First-principles data

## AgZn3InS5 (P1), vacancy on the Zn sublattice, Wyckoff position 1a (0.5, 0.34, 0.01)
r2SCAN with HSE06 band edges results
remark: further charges may be stable
300 K emission peak width (FWHM) for capture of a CBM electron by the -1 charge state: 0.30 eV